First-principles data

r2SCAN run on tetragonal ScMnAu₄ in P4/mmm finished: magnetic moment = 0.00 μB per formula unit
PBE+U run on ilmenite-type CoMnO₃ finished: total spin moment = 0.00 μB/formula unit
r2SCAN run on Ni3Sn-type LaAl3 in P63/mmc finished: total magnetic moment = 0.00 μB/formula unit
LDA run on O3-LiVO₂ finished: magnetic moment = 0.00 μB/formula unit
r2SCAN run on rhombohedral CoPtH₆ in R3̄ (remark: another spin order may be lower) finished: total magnetic moment = 1.00 μB/formula unit
HSEsol run on jeppeite (potassium hexatitanate) finished: net magnetic moment = 0.00 μB/formula unit
r2SCAN+rVV10 run on Zn5TeSe4 in I-4m2 finished: magnetic moment per formula unit = 0.00 μB
PBEsol run on hexagonal Mg₃HfB₄ in P6̄m2 finished: total spin moment = 0.00 μB per formula unit
r2SCAN+rVV10 run on monoclinic Zn₃SeS₂ in Cc finished: net moment = 0.00 μB/formula unit
r2SCAN run on tetragonal Y₂Rh₂Cd in P4/mbm finished: magnetic moment per formula unit = 0.00 μB
r2SCAN run on monoclinic La₂BN₄ in C2/m finished: net moment = 0.00 μB per formula unit
HSE06 run on orthorhombic Cs₃CuSiTe₄ in P2₁2₁2₁ finished: net moment per formula unit = 0.00 μB